Simulation summary

r²SCAN+D4 gives a substitutional F impurity at the O site in Sr2CuO2Cl [R-3m] (1 of 8 replaced) a substitution energy of 0.69 eV.
PBEsol predicts that a substitutional Ti impurity at the Cr site (next to 8 Cr) in V3Cr4 [R-3] (1 of 16 replaced) has a substitution energy of 0.44 eV.
PBEsol gives a substitutional Zn impurity at the Cu site in V4AuCuC2 [P-6m2] (1 of 4 replaced) a substitution energy of -0.59 eV.
MACE-MPA-0 (machine-learned potential) gives C substituting for P in Ga3Al3N4P2 [P-4m2] (1 in 8) a substitution energy of 0.98 eV.
r²SCAN+D3(BJ) gives a substitutional Ag impurity at the Cu site in Ba2Pd6CuP [R-3m] (1 of 4 replaced) a substitution energy of 0.68 eV.
LDA predicts that Sn substituting for Pb (site 3 of 4) in MgPb7Se8 [P-1] (1 in 14) (remark: doubtful: it includes the strain energy of another functional's geometry) has a substitution energy of 0.22 eV.
revTPSS gives a substitutional Hf impurity at the Ta site in Ta2PdSe6 [C2/m] (1 of 6 replaced) (remark: doubtful: it includes the strain energy of another functional's geometry) a substitution energy of -0.98 eV.
HSE06 predicts that Cu substituting for Pt (site 2 of 4) in CaY3Pt8 [P3m1] (1 in 24) has a substitution energy of 0.72 eV.
PET-OMat-S (machine-learned potential) gives a substitutional Hf impurity at the Ti site in Ti2IrRhNi2Al2 [P-4m2] (1 of 8 replaced) a substitution energy of 0.02 eV.
r²SCAN+SOC predicts that Li substituting for Ag in Ti2Ag [I4/mmm] (1 in 9) (remark: doubtful: it includes the strain energy of another functional's geometry) has a substitution energy of 0.47 eV.
LDA predicts that a substitutional Au impurity at the Pd site (12-fold site) in SrPd3P [C2/m] (1 of 18 replaced) (remark: doubtful: it includes the strain energy of another functional's geometry) has a substitution energy of 0.43 eV.
HSE06 gives a substitutional Cd impurity at the Mg site (site 2 of 3) in BaCa2Mg9 [C2/m] (1 of 27 replaced) (remark: doubtful: it includes the strain energy of another functional's geometry) a substitution energy of -0.38 eV.
HSE06 gives a substitutional Cd impurity at the In site in InCuHfSe3 [Cmcm] (1 of 6 replaced) a substitution energy of 0.94 eV.
LDA predicts that a substitutional Sn impurity at the Sb site in YCd2SbO6 [R3] (1 of 4 replaced) (remark: doubtful: it includes the strain energy of another functional's geometry) has a substitution energy of 1.06 eV.
r2SCAN predicts that a substitutional Ti impurity at the Ta site (next to 12 Co, 1 Ta and 3 W) in Ta3WCo8 [P3m1] (1 of 9 replaced) has a substitution energy of -0.11 eV.
PBEsol gives a substitutional Ga impurity at the Sn site in Pd2AuSnSb [P3m1] (1 of 6 replaced) a substitution energy of -0.33 eV.
optB88-vdW gives Cd substituting for Ag in Sr6AgCu [P-31c] (1 in 4) (remark: doubtful: it includes the strain energy of another functional's geometry) a substitution energy of 0.29 eV.
BLYP gives a substitutional Sb impurity at the Mg site in double perovskite Ba2MgMoO6 (1 of 4 replaced) (remark: doubtful: it includes the strain energy of another functional's geometry) a substitution energy of 7.97 eV.
HSE06 gives a substitutional Ge impurity at the Al site in LiCuAl2Se4 [I-42m] (1 of 8 replaced) (remark: doubtful: it includes the strain energy of another functional's geometry) a substitution energy of 2.68 eV.
r²SCAN+rVV10 predicts that In substituting for Zn in HfPd9Zn2 [P4/mmm] (1 in 4) has a substitution energy of -0.68 eV.
SevenNet-0 (machine-learned potential) predicts that a substitutional Cl impurity at the P site (site 2 of 2) in Y6P3TeSe2 [P-1] (1 of 9 replaced) has a substitution energy of 0.51 eV.
PET-OMat-S (machine-learned potential) predicts that a substitutional Sc impurity at the La site in LaY2AlO6 [Pmn21] (1 of 4 replaced) has a substitution energy of -0.50 eV.
r2SCAN predicts that a substitutional Sc impurity at the Nb site in Li3NbO4 [I-43m] (1 of 4 replaced) has a substitution energy of 4.16 eV.
PET-OMAD-S (machine-learned potential) gives a substitutional Pb impurity at the Sb site in Ti4AuSbN2 [P-6m2] (1 of 4 replaced) a substitution energy of 0.48 eV.
r2SCAN predicts that a substitutional S impurity at the P site (8-fold site) in Zr3Pd4P4 [Immm] (1 of 12 replaced) has a substitution energy of 0.12 eV.
r2SCAN predicts that Ga substituting for Nb in Ba2LaNbO6 [C2/m] (1 in 4) has a substitution energy of 8.37 eV.
PBEsol predicts that a substitutional B impurity at the Si site (site 4 of 4) in TiSi4C5 [Cm] (1 of 12 replaced) has a substitution energy of 2.63 eV.
PBEsol gives a substitutional C impurity at the N site in Sc3SnN2 [P63/mmc] (1 of 12 replaced) a substitution energy of 2.74 eV.
r2SCAN gives Sn substituting for As in SrRh2As2 [I4/mmm] (1 in 10) a substitution energy of 0.63 eV.
r2SCAN gives a substitutional Sn impurity at the Ge site in TiNi3Ge2 [P63/mmc] (1 of 12 replaced) a substitution energy of 0.74 eV.
r2SCAN gives a substitutional As impurity at the Se site (next to 1 Nb and 2 Zr) in a sheet of Zr2NbSe6 (1 of 18 replaced) a substitution energy of 1.33 eV.
SevenNet-l3i5 (machine-learned potential) predicts that a substitutional P impurity at the Te site (next to 3 Cd and 1 Zn) in CdZn4Se2Te3 [Cm] (1 of 9 replaced) has a substitution energy of 0.84 eV.